Simulation summary

Q: What does r2SCAN meta-GGA give for Cr3FeCo4 (space group I4/mmm)?
A: The convex hull distance ΔE_hull is 191 meV atom⁻¹, the cohesive energy is 4.12 eV/atom, the DOS at the Fermi level is 0.68 per eV per atom, the band-structure Sommerfeld coefficient γ_band is 12.88 mJ/(mol K²) and the density ρ is 7.92 g/cm³.

Q: What does r2SCAN meta-GGA give for TiNb2S4 (space group No. 12)?
A: The convex hull distance ΔE_hull is 33 meV atom⁻¹, the cohesive energy is 5.61 eV/atom, the DOS at the Fermi level is 0.32 per eV per atom, the band-structure Sommerfeld coefficient γ_band is 5.32 mJ/(mol K²) and the density ρ is 4.87 g/cm³.

Q: What does r2SCAN meta-GGA give for NiRuAs4 (space group No. 10)?
A: The convex hull distance ΔE_hull is 42 meV atom⁻¹, the cohesive energy is 4.06 eV/atom, the DOS at the Fermi level is 0.31 per eV per atom, the band-structure Sommerfeld coefficient γ_band is 4.44 mJ/(mol K²) and the density ρ is 7.64 g/cm³.

Q: What does r2SCAN meta-GGA give for Hf3Se4 (space group No. 12)?
A: The convex hull distance ΔE_hull is 76 meV atom⁻¹, the cohesive energy is 5.52 eV/atom, the DOS at the Fermi level is 0.44 per eV per atom, the band-structure Sommerfeld coefficient γ_band is 7.28 mJ/(mol K²), the density ρ is 9.20 g/cm³ and the E_form (SOC) is -1.347 eV/atom.

Task: estimate the r2SCAN meta-GGA result for Ca2Ir3Ga (space group No. 166).
Answer: convex hull distance ΔE_hull 18 meV atom⁻¹, cohesive energy 5.32 eV/atom, DOS at the Fermi level 0.65 per eV per atom, band-structure Sommerfeld coefficient γ_band 9.18 mJ/(mol K²), density ρ 11.31 g/cm³ and E_form (SOC) -0.589 eV/atom

Q: What does r2SCAN meta-GGA give for Ni2IrSi (space group No. 69)?
A: The convex hull distance ΔE_hull is 19 meV atom⁻¹, the cohesive energy is 5.70 eV/atom, the DOS at the Fermi level is 0.57 per eV per atom, the band-structure Sommerfeld coefficient γ_band is 5.36 mJ/(mol K²), the density ρ is 12.02 g/cm³ and the E_form (SOC) is -0.417 eV/atom.

Task: estimate the r2SCAN+U result for TiNb2O6 (space group No. 5).
Answer: convex hull distance ΔE_hull 45 meV atom⁻¹, DOS at the Fermi level 0.23 per eV per atom, band-structure Sommerfeld coefficient γ_band 4.86 mJ/(mol K²) and density ρ 5.39 g/cm³

Task: estimate the r2SCAN meta-GGA result for Ni3IrCu2 (space group No. 70).
Answer: convex hull distance ΔE_hull 58 meV atom⁻¹, cohesive energy 4.76 eV/atom, DOS at the Fermi level 0.86 per eV per atom, band-structure Sommerfeld coefficient γ_band 12.18 mJ/(mol K²), density ρ 11.88 g/cm³ and E_form (SOC) 0.045 eV/atom